Formula  Symmetry  Method  Density of states at the Fermi level [per eV per atom]
Co8RuSe8  Fm-3m  r²SCAN  0.40